Calculated properties

According to DFT (r2SCAN), Yb<sub>2</sub>SiO<sub>4</sub>(CO<sub>3</sub>) [P-1, No. 2] has a separation of the two highest valence bands in the VBM spin channel of 0.05 eV.

According to DFT (r2SCAN), GaTi2V2Se8 [Imm2] has a separation of the two highest valence bands in the VBM spin channel of 0.17 eV.

According to r²SCAN+U, CaCoP<sub>2</sub>O<sub>7</sub> [P2<sub>1</sub>/c, No. 14] has a separation of the two highest valence bands in the VBM spin channel of 0.00 eV.

According to r²SCAN+U, FeAlTeO6 [P-31c] has a separation of the two highest valence bands in the VBM spin channel of 0.02 eV.